First-principles data

formula  space group  method  result
La6CoIrIn2  I4/mmm  DFT-r2SCAN  Ir 5d orbital occupancy per atom 7.9; band center ε_5d − EF of occupied Ir states -3.47 eV; In 5s orbital occupancy per atom 1.3; band center ε_5s − EF of occupied In states -4.78 eV; In 5p orbital occupancy per atom 2.4; band center ε_5p − EF of occupied In states -0.78 eV
Sr5Ag4Zn  P4/mmm  DFT-r2SCAN  Ag 4d orbital occupancy per atom 9.9; band center ε_4d − EF of occupied Ag states -4.93 eV; Zn 3d orbital occupancy per atom 10; band center ε_3d − EF of occupied Zn states -7.18 eV